Within r2SCAN+D3(BJ), LaH2I (R-3m) (+3% shear deformation between [11-20] and [1-100]) is found to have a mean distance to the closest neighbouring atom of 2.597 Å, a min. H–1NN distance of 2.361 Å and a longest H bond length in the first coordination shell of 2.806 Å.
Within r2SCAN+rVV10, Sr(ClO4)2·4H2O (P-1) is found to have an out-of-plane distance between a layer's outermost nuclei of 8.97 Å, an interlayer distance in the bulk crystal of 9.72 Å and a min. interlayer contact length of 1.78 Å.
Within r2SCAN+rVV10 with HSE06 band edges, P-3m1 PdTe2(0001) on P4/nmm LaSF(001) (remark: this method failed a lab check: a barrier's change between two metals on one substrate) is found to have an n-type Schottky barrier of 0.244 eV and a p-type Schottky barrier of 2.11 eV.
amorphous As10Sb9Se81 was studied in a learned potential (remark: the network and its density may be an artifact of the potential), where its mass density equals 4.419 g cm⁻³ and its atomic density (N) equals 32.287 atoms/nm³.